{"formula": "Mo1 V5", "sg": "Cmmm", "xc": "PBEsol", "unit cell volume (Z = 2) [Å³]": 159.8}
{"formula": "Al1 As1 In1 P1", "sg": "P3m1", "xc": "PBEsol", "cell volume V [Å³]": 96.44, "number of formula units Z": 1}